Fr$_{2}$NaYbF$_{6}$ (Fm-3m) was studied in DFT (r2SCAN), where its magnetic moment equals 0.1 μB/atom.